First-principles data

With r2SCAN+rVV10 shifted to the HSE06 gap, we obtain for SrSbS<sub>2</sub>F [No. 2] a calculated onset energy in excess of the band gap E<sub>g</sub> of 0.26 eV, a direct-transition absorption onset at α = 10 × 10⁴ cm⁻¹ of 2.46 eV, an optical absorption coefficient for vertical transitions at a wavelength of 589 nm of 0.20 per μm and an ideal PCE at 0.5 μm absorber thickness (direct transitions only) of 16.4 %.
With r2SCAN+rVV10 shifted to the HSE06 gap, we obtain for BaTiS4 [C2/c] a calculated onset energy in excess of the band gap E<sub>g</sub> of 0.19 eV, a direct-transition absorption onset at α = 10 × 10⁴ cm⁻¹ of 2.96 eV, an optical absorption coefficient for vertical transitions at a wavelength of 589 nm of 0.00 per μm and an ideal PCE at 0.5 μm absorber thickness (direct transitions only) of 12.4 %.
With r2SCAN+rVV10 shifted to the HSE06 gap, we obtain for K<sub>2</sub>Li<sub>2</sub>PaTe<sub>4</sub> [No. 12] a calculated onset energy in excess of the band gap E<sub>g</sub> of 0.85 eV, a direct-transition absorption onset at α = 10 × 10⁴ cm⁻¹ of 3.46 eV, an optical absorption coefficient for vertical transitions at a wavelength of 589 nm of 0.00 per μm and an ideal PCE at 0.5 μm absorber thickness (direct transitions only) of 6.4 %.
With r2SCAN+U+rVV10 shifted to the HSE06 gap, we obtain for Cs<sub>3</sub>Ti<sub>2</sub>Cl<sub>9</sub> [No. 194] a calculated onset energy in excess of the band gap E<sub>g</sub> of 0.02 eV, a direct-transition absorption onset at α = 10 × 10⁴ cm⁻¹ of 4.62 eV, an optical absorption coefficient for vertical transitions at a wavelength of 589 nm of 0.00 per μm and an ideal PCE at 0.5 μm absorber thickness (direct transitions only) of 2.5 %.
Calculations on BiTeBr [P63mc] with r2SCAN shifted to the HSE06 gap + spin-orbit coupling yield a calculated onset energy in excess of the band gap E<sub>g</sub> of 0.06 eV, a direct-transition absorption onset at α = 10 × 10⁴ cm⁻¹ of 1.53 eV, an optical absorption coefficient for vertical transitions at a wavelength of 589 nm of 20 per μm and an ideal PCE at 0.5 μm absorber thickness (direct transitions only) of 22.6 %.
With r2SCAN+rVV10 shifted to the HSE06 gap, we obtain for Rb<sub>4</sub>N<sub>2</sub>Cl<sub>3</sub> [No. 15] a calculated onset energy in excess of the band gap E<sub>g</sub> of 0.04 eV, a direct-transition absorption onset at α = 10 × 10⁴ cm⁻¹ of 6.27 eV, an optical absorption coefficient for vertical transitions at a wavelength of 589 nm of 0.020 per μm and an ideal PCE at 0.5 μm absorber thickness (direct transitions only) of 8.9 %.
With r2SCAN shifted to the HSE06 gap, we obtain for YCrPaO<sub>6</sub> [No. 149] a calculated onset energy in excess of the band gap E<sub>g</sub> of 0.00 eV, a direct-transition absorption onset at α = 10 × 10⁴ cm⁻¹ of 2.09 eV, an optical absorption coefficient for vertical transitions at a wavelength of 589 nm of 17 per μm and an ideal PCE at 0.5 μm absorber thickness (direct transitions only) of 20.0 %.
With r2SCAN+rVV10 shifted to the HSE06 gap, we obtain for Ge<sub>2</sub>TeS<sub>2</sub> [No. 9] a calculated onset energy in excess of the band gap E<sub>g</sub> of 0.37 eV, a direct-transition absorption onset at α = 10 × 10⁴ cm⁻¹ of 2.49 eV, an optical absorption coefficient for vertical transitions at a wavelength of 589 nm of 0.00 per μm and an ideal PCE at 0.5 μm absorber thickness (direct transitions only) of 13.8 %.
Calculations on Ca<sub>4</sub>AsPO [No. 107] with r2SCAN shifted to the HSE06 gap yield a calculated onset energy in excess of the band gap E<sub>g</sub> of 0.22 eV, a direct-transition absorption onset at α = 10 × 10⁴ cm⁻¹ of 3.02 eV, an optical absorption coefficient for vertical transitions at a wavelength of 589 nm of 0.00 per μm and an ideal PCE at 0.5 μm absorber thickness (direct transitions only) of 15.1 %.
With r2SCAN shifted to the HSE06 gap, we obtain for MgB7 [Imma] a calculated onset energy in excess of the band gap E<sub>g</sub> of 0.60 eV, a direct-transition absorption onset at α = 10 × 10⁴ cm⁻¹ of 2.96 eV, an optical absorption coefficient for vertical transitions at a wavelength of 589 nm of 0.00 per μm and an ideal PCE at 0.5 μm absorber thickness (direct transitions only) of 6.9 %.
With r2SCAN shifted to the HSE06 gap, we obtain for barium hafnium sulfide [No. 127] a calculated onset energy in excess of the band gap E<sub>g</sub> of 0.37 eV, a direct-transition absorption onset at α = 10 × 10⁴ cm⁻¹ of 2.46 eV, an optical absorption coefficient for vertical transitions at a wavelength of 589 nm of 2.1 per μm and an ideal PCE at 0.5 μm absorber thickness (direct transitions only) of 18.3 %.
Calculations on gamma-LiV<sub>2</sub>O<sub>5</sub> with r2SCAN+U shifted to the HSE06 gap yield a calculated onset energy in excess of the band gap E<sub>g</sub> of 0.00 eV, a direct-transition absorption onset at α = 10 × 10⁴ cm⁻¹ of 2.23 eV, an optical absorption coefficient for vertical transitions at a wavelength of 589 nm of 0.00 per μm and an ideal PCE at 0.5 μm absorber thickness (direct transitions only) of 15.5 %.